Crystal, Space group, Case, Functional, Remark, Result
Cs2Cu2HgSeS2, "Pmma, no. 51", -, r²SCAN+rVV10, -, total magnetic moment per atom 0.00 Bohr magnetons per atom
Ti2SnO6, P-31m, -, r²SCAN, -, shear modulus μ 119.1 GPa; modulus of elasticity 303 GPa
NdGa2Al2, "I4/mmm, no. 139", -, r²SCAN, -, average second-order on-site IFC of Nd atoms 76 N/m; average second-order on-site IFC of Ga atoms 116 N/m; average second-order on-site IFC of Al atoms 91 N/m
Bi6Cu3S10I, "Pnma, no. 62", structure from r2SCAN relaxation, r²SCANh, -, calculated energy gap 1.32 eV
yttrium dialuminide (YAl2), "Fd-3m, no. 227", -, SCAN, -, average volume per atom 20.2 Å3/atom
CuAlGeS4, "I-4, no. 82", at 600 kelvin, r²SCAN, -, lattice thermal conductivity κ_L 4.2 W/mK; isotopically pure κ_ph 4.2 W/mK; lattice thermal conductivity at a crystallite size of 100 nm 2.2 W/mK; lattice contribution to the thermal diffusivity 2.1 mm²/s; isochoric volumetric heat capacity 1.96 MJ/(m³ K); specific-heat-weighted anharmonic phonon linewidth in percent of frequency 3.8
KLiPtBr6, "P312, no. 149", -, r²SCAN+rVV10, -, average net Bader charge per K atom 0.86 e; average net Bader charge per Li atom 0.90 e; average net Bader charge per Pt atom 0.70 e; average net Bader charge per Br atom -0.41 e
NiSbSn, "R-3m, no. 166", -0.5% (0001) biaxial strain, rMS-RPBEl, -, "near-Fermi-level density of states (DOS, window half-width ≈ 0.2 eV) 0.517 states/eV per atom"
Cs2UO2(NO3)4, "P21/c, no. 14", -, r²SCAN+rVV10, -, total magnetic moment per atom 0.00 Bohr magnetons per atom
NiSbO(PO4)2, "Pnma, no. 62", -, r²SCAN+U, -, average net Bader charge per Ni atom 1.58 e; average net Bader charge per Sb atom 3.20 e; average net Bader charge per P atom 3.88 e; average net Bader charge per O atom -1.39 e
Sr8CaP6, "R-3, no. 148", -, r²SCAN+SOC, "The undoped crystal's own electrons and holes change the coefficient by 10 μV/K or more up to 10¹⁸ per cm³ at 900 K, and the second set's often at heavier doping and lower temperature too. Those values hang on the gap, and on giving electrons and holes the same relaxation time. r2SCAN usually makes a gap too narrow. HSE06 gives these bands a gap of 1.23 eV", intrinsic carrier concentration at 600 K 7.2e+15 cm^-3; intrinsic carrier concentration at 900 K 2.8e+17 cm^-3
TiRhNi2, "I4/mmm, no. 139", pressure: 4.5 GPa, MACE-MPA-0 (machine-learned potential), without LO-TO splitting, highest-frequency Γ mode without LO–TO splitting 232 cm-1